{"formula": "(110)-oriented Pd4SiP surface", "sg": "I4_1/amd, tetragonal", "case": "8.0-Å-thick slab", "xc": "PET-MAD-S 1.6 (machine-learned potential)", "surface energy σ [J/m²]": 1.11}